Simulation summary

Within r2SCAN+rVV10 shifted to the HSE06 gap, C6H2NF5 (Cc) is found to have a direct absorption edge (α = 1 μm⁻¹) of 5.09 eV, a calculated energy difference ΔE (absorption onset minus band gap) of 1.24 eV, a direct absorption edge (α = 10 μm⁻¹) of 5.15 eV, an α at 589 nm (direct transitions only) of 0.00 per μm and a theoretical maximum power conversion efficiency of a 0.5 μm thick solar cell from direct absorption of 0.0 %.

C6H18Cl4MnN2 (P2_1/c) was studied in r2SCAN+rVV10 shifted to the HSE06 gap, where its direct absorption edge (α = 1 μm⁻¹) equals 5.56 eV, its calculated energy difference ΔE (absorption onset minus band gap) equals 0.13 eV, its direct absorption edge (α = 10 μm⁻¹) equals 6.33 eV, its α at 589 nm (direct transitions only) equals 0.00 per μm and its theoretical maximum power conversion efficiency of a 0.5 μm thick solar cell from direct absorption equals 0.0 %.

Within r2SCAN+rVV10 shifted to the HSE06 gap, Ca6PoSe5 (C2/m) is found to have a direct absorption edge (α = 1 μm⁻¹) of 3.25 eV, a calculated energy difference ΔE (absorption onset minus band gap) of 0.63 eV, a direct absorption edge (α = 10 μm⁻¹) of 3.89 eV, an α at 589 nm (direct transitions only) of 0.00 per μm and a theoretical maximum power conversion efficiency of a 0.5 μm thick solar cell from direct absorption of 2.1 %.

C12H9N3O2S (P-1) was studied in r2SCAN+rVV10 shifted to the HSE06 gap, where its direct absorption edge (α = 1 μm⁻¹) equals 3.47 eV, its calculated energy difference ΔE (absorption onset minus band gap) equals 0.29 eV, its direct absorption edge (α = 10 μm⁻¹) equals 3.61 eV, its α at 589 nm (direct transitions only) equals 0.00 per μm and its theoretical maximum power conversion efficiency of a 0.5 μm thick solar cell from direct absorption equals 1.5 %.

H1 Se1 Zn1 (C2/m) was studied in r2SCAN+rVV10 shifted to the HSE06 gap, where its direct absorption edge (α = 1 μm⁻¹) equals 3.50 eV, its calculated energy difference ΔE (absorption onset minus band gap) equals 0.47 eV, its direct absorption edge (α = 10 μm⁻¹) equals 3.73 eV, its α at 589 nm (direct transitions only) equals 0.00 per μm and its theoretical maximum power conversion efficiency of a 0.5 μm thick solar cell from direct absorption equals 1.3 %.

Li3 Na1 Ni1 O6 Te1 (C2) was studied in r2SCAN+U shifted to the HSE06 gap, where its direct absorption edge (α = 1 μm⁻¹) equals 5.15 eV, its calculated energy difference ΔE (absorption onset minus band gap) equals 0.82 eV, its direct absorption edge (α = 10 μm⁻¹) equals 5.54 eV, its α at 589 nm (direct transitions only) equals 0.00 per μm and its theoretical maximum power conversion efficiency of a 0.5 μm thick solar cell from direct absorption equals 0.0 %.

Cu2 F6 Ni1 Rb2 (C2/m) was studied in r2SCAN+U shifted to the HSE06 gap, where its direct absorption edge (α = 1 μm⁻¹) equals 3.89 eV, its calculated energy difference ΔE (absorption onset minus band gap) equals 0.54 eV, its direct absorption edge (α = 10 μm⁻¹) equals 4.02 eV, its α at 589 nm (direct transitions only) equals 0.00 per μm and its theoretical maximum power conversion efficiency of a 0.5 μm thick solar cell from direct absorption equals 0.5 %.

CaZrSi6O15·2H2O (C2/m) was studied in r2SCAN shifted to the HSE06 gap, where its direct absorption edge (α = 1 μm⁻¹) equals 7.25 eV, its calculated energy difference ΔE (absorption onset minus band gap) equals 0.49 eV, its direct absorption edge (α = 10 μm⁻¹) equals 7.39 eV, its α at 589 nm (direct transitions only) equals 0.00 per μm and its theoretical maximum power conversion efficiency of a 0.5 μm thick solar cell from direct absorption equals 0.0 %.

Within r2SCAN shifted to the HSE06 gap, Ba3TeO6 (P21/c) is found to have a direct absorption edge (α = 1 μm⁻¹) of 5.69 eV, a calculated energy difference ΔE (absorption onset minus band gap) of 0.50 eV, a direct absorption edge (α = 10 μm⁻¹) of 6.29 eV, an α at 589 nm (direct transitions only) of 0.00 per μm and a theoretical maximum power conversion efficiency of a 0.5 μm thick solar cell from direct absorption of 0.0 %.

RbKUCl6 (P-31c) was studied in r2SCAN+U shifted to the HSE06 gap, where its direct absorption edge (α = 1 μm⁻¹) equals 4.85 eV, its calculated energy difference ΔE (absorption onset minus band gap) equals 1.52 eV, its direct absorption edge (α = 10 μm⁻¹) equals 4.99 eV, its α at 589 nm (direct transitions only) equals 0.00 per μm and its theoretical maximum power conversion efficiency of a 0.5 μm thick solar cell from direct absorption equals 0.1 %.

Within r2SCAN shifted to the HSE06 gap, Bi1 Ca2 Na3 O6 (Fddd) is found to have a direct absorption edge (α = 1 μm⁻¹) of 3.40 eV, a calculated energy difference ΔE (absorption onset minus band gap) of 0.05 eV, a direct absorption edge (α = 10 μm⁻¹) of 3.74 eV, an α at 589 nm (direct transitions only) of 0.00 per μm and a theoretical maximum power conversion efficiency of a 0.5 μm thick solar cell from direct absorption of 1.7 %.

Ba4 Cu1 O12 Re2 (C2/m) was studied in r2SCAN shifted to the HSE06 gap, where its direct absorption edge (α = 1 μm⁻¹) equals 3.66 eV, its calculated energy difference ΔE (absorption onset minus band gap) equals 0.46 eV, its direct absorption edge (α = 10 μm⁻¹) equals 4.17 eV, its α at 589 nm (direct transitions only) equals 0.00 per μm and its theoretical maximum power conversion efficiency of a 0.5 μm thick solar cell from direct absorption equals 0.9 %.

Within r2SCAN shifted to the HSE06 gap, F4 Fr2 Pb1 (I4/mmm) is found to have a direct absorption edge (α = 1 μm⁻¹) of 4.56 eV, a calculated energy difference ΔE (absorption onset minus band gap) of 0.10 eV, a direct absorption edge (α = 10 μm⁻¹) of 4.94 eV, an α at 589 nm (direct transitions only) of 0.00 per μm and a theoretical maximum power conversion efficiency of a 0.5 μm thick solar cell from direct absorption of 0.0 %.

Within r2SCAN+rVV10 shifted to the HSE06 gap, Br5 K1 Zn2 (P2_1/m) is found to have a direct absorption edge (α = 1 μm⁻¹) of 4.64 eV, a calculated energy difference ΔE (absorption onset minus band gap) of 0.27 eV, a direct absorption edge (α = 10 μm⁻¹) of 5.43 eV, an α at 589 nm (direct transitions only) of 0.00 per μm and a theoretical maximum power conversion efficiency of a 0.5 μm thick solar cell from direct absorption of 0.0 %.

Within r2SCAN+U shifted to the HSE06 gap, F5 Fr3 O1 V1 (I4mm) is found to have a direct absorption edge (α = 1 μm⁻¹) of 6.47 eV, a calculated energy difference ΔE (absorption onset minus band gap) of 2.36 eV, a direct absorption edge (α = 10 μm⁻¹) of 6.55 eV, an α at 589 nm (direct transitions only) of 0.00 per μm and a theoretical maximum power conversion efficiency of a 0.5 μm thick solar cell from direct absorption of 0.0 %.

Within r2SCAN+U+rVV10 shifted to the HSE06 gap, MnSn2F6 (P-3m1) is found to have a direct absorption edge (α = 1 μm⁻¹) of 4.16 eV, a calculated energy difference ΔE (absorption onset minus band gap) of 0.33 eV, a direct absorption edge (α = 10 μm⁻¹) of 4.91 eV, an α at 589 nm (direct transitions only) of 0.00 per μm and a theoretical maximum power conversion efficiency of a 0.5 μm thick solar cell from direct absorption of 0.0 %.